Computed values

r2SCAN+rVV10 gives the magnesium mercury zinc telluride Mg2HgZn3Te6 (space group P3m1) a unit-cell volume (Z = 1) of 371.0 Å³.
SevenNet-0 (machine-learned potential) predicts that the rhenium iron germanide ReFe3Ge8 (space group C222) (remark: doubtful: it relaxed to a cell whose proportions differ from the given one's by over 8%) has a unit cell volume of 367.3 Å³ and a number of formula units Z of 2.
r²SCAN predicts that the cesium praseodymium nitride Cs3PrN2 (space group P-1) has a unit-cell volume of 1442 Å³ and a number of atoms in the cell of 24.
r²SCAN predicts that ScGaTeO6 (space group P42nm) has a cell volume V (18 atoms) of 199.4 Å³.
SevenNet-l3i5 (machine-learned potential) gives ordered BaZr0.5Ti0.5O3 (space group Fm-3m) a cell volume V (40 atoms) of 568.0 Å³ and a volume per atom of 14.20 Å³.
r²SCAN gives K7LiPb8O12 (space group R3) a unit cell volume (hexagonal axes) of 1793 Å³, a number of formula units Z of 3 and a volume per atom of 21.34 Å³.
r²SCAN gives AlB3As4 (space group R3m) a cell volume V (hexagonal axes) of 380.1 Å³ and a number of atoms in the cell of 24.
r2SCAN+rVV10 predicts that the thallium plutonium selenide Tl5PuSe4 (space group C2/m) has a unit cell volume of 615.4 Å³ and a number of atoms in the cell of 20.
PET-OMAD-S (machine-learned potential) gives the lithium copper bromide LiCuBr2 (space group Pmn21) a conventional cell volume (8 atoms) of 184.1 Å³.
PBEsol gives GeCr2VSe6 (space group R3) a unit cell volume (hexagonal axes) of 596.6 Å³, a number of formula units Z of 3 and a volume per atom of 19.89 Å³.
PBEsol gives the W-Cr-Fe compound W2CrFe (space group Fm-3m) a unit-cell volume of 213.1 Å³, a number of atoms in the cell of 16 and a volume per atom of 13.32 Å³.
AM05 predicts that Mg2CdS2Se (space group Cmc21) has a cell volume (Z = 4) of 589.8 Å³.
PBEsol gives the silver indium selenide AgInSe2 (space group P42/m) (remark: doubtful: it relaxed to a cell whose proportions differ from the given one's by over 8%) a unit-cell volume (8 atoms) of 254.8 Å³.
r²SCAN predicts that Ca2P2Se6 (space group P21/c) has a unit cell volume (20 atoms) of 506.6 Å³.
PBE predicts that the zirconium tungsten nitride ZrWN2 (space group P-6m2) has a cell volume of 45.06 Å³ and a number of atoms in the cell of 4.
MACE-MPA-0 (machine-learned potential) gives NaLi6BiO6 (space group R-3m) a conventional cell volume (hexagonal axes, 42 atoms) of 464.8 Å³.
HSE06 predicts that Hf3Ti2W (space group Cmmm) has a cell volume of 237.0 Å³ and a number of atoms in the cell of 12.
MACE-MPA-0 (machine-learned potential) predicts that the Cr-Ru-Ir compound CrRu2Ir6 (space group C2/m) has a cell volume (18 atoms) of 253.3 Å³.
r2SCAN+rVV10 gives the actinium scandium telluride AcSc15Te16 (space group P-3m1) a unit cell volume (32 atoms) of 841.6 Å³.
r²SCAN gives the magnesium indium nitride Mg2In2N3 (space group P-3m1) a volume of the conventional unit cell of 191.7 Å³ and a number of atoms in the cell of 14.
mBEEF gives the Rh-Ag-Cu compound RhAgCu2 (space group Pmm2) a unit-cell volume of 54.09 Å³, a number of formula units Z of 1 and a volume per atom of 13.52 Å³.
r²SCAN gives AuI (space group P42/ncm) a conventional cell volume (Z = 4) of 276.6 Å³ and a volume per atom of 34.58 Å³.
HSE06 predicts that the strontium lanthanum tantalum oxide Sr2LaTa3O11 (space group Immm) has a unit cell volume of 487.6 Å³ and a number of formula units Z of 2.
r2SCAN+D3(BJ) predicts that ordered Mg0.5Hg0.25Zn0.25S (space group P3m1) has a volume of the conventional unit cell (8 atoms) of 178.5 Å³ and a volume per atom of 22.31 Å³.